Calculations on C18H16N2S2 in #2 with r²SCAN+rVV10 yield an energy above the convex hull of 199 meV per atom, an E_coh per atom of 5.03 eV atom⁻¹ and a mass density of 1.51 g cm⁻³.
Calculations on Y dissolved in Au at 900 K with r²SCAN yield a grain boundary segregation free energy of -0.360 eV, an E_seg,min of -0.602 eV and a solute misfit volume of 8.542 Å^3.
With r²SCAN with HSE06 band edges, we obtain for O vacancy in Sr2CaWO6 in I4/m (site 4e at 0 0 0.27) (remark: further charges may be stable; The perfect crystal gains by a distortion that a defect or a carrier set off in another calculation, so it is probably unstable at 0 K, and these numbers are for the undistorted form) a zero-phonon transition energy for hole capture by the q = +1 defect of 3.50 eV, a structural relaxation energy after a defect of charge +1 captures a hole of 0.92 eV, an average phonon energy for hole capture in charge state +1 of 82 meV, a lower bound on the HR factor for hole capture at charge +1 of 11.3, a classical nonradiative hole-trapping barrier (defect charge +1 before capture) of 1.81 eV and a free-to-bound emission peak (radiative hole capture, initial q = +1) of 2.58 eV.
With r²SCAN with HSE06 band edges, we obtain for a Zr vacancy defect (VZr) in ZrBaO3 in #167 (growth conditions giving the lowest defect formation energy) a formation energy in the +1 charge state with the Fermi level at the valence band maximum of 4.75 eV, a formation energy in the 0 charge state with the Fermi level at the valence band maximum of 6.08 eV, a formation energy in the -1 charge state with the Fermi level at the valence band maximum of 7.75 eV, a formation energy in the -2 charge state with the Fermi level at the valence band maximum of 9.76 eV and a formation energy in the -4 charge state with the Fermi level at the valence band maximum of 11.69 eV.
With r²SCAN, we obtain for Ni9Ti2Y in #123 a cell volume per atom of 12.2 Å^3/atom.
Calculations on interstitial O (O_i) in SrBa2O3 in #71 with HSE (remark: further charges may be stable) yield a (0/-2) defect level above the top of the valence band of 2.40 eV and a (0/-2) defect level below the bottom of the conduction band of 1.14 eV.
Calculations on Ir2BaAsP in #107 with r²SCAN yield a stiffness matrix element C11 of 223 GPa, a stiffness matrix element C12 of 95.1 GPa, a stiffness matrix element C13 of 55.5 GPa, a stiffness matrix element C33 of 117 GPa, a stiffness matrix element C44 of 31.9 GPa and a stiffness matrix element C66 of 107 GPa.
With r²SCAN, we obtain for HgZn2YMg in #119 a lowest Γ-point phonon frequency excluding acoustic modes (imaginary reported as negative) of 81.24 cm^-1.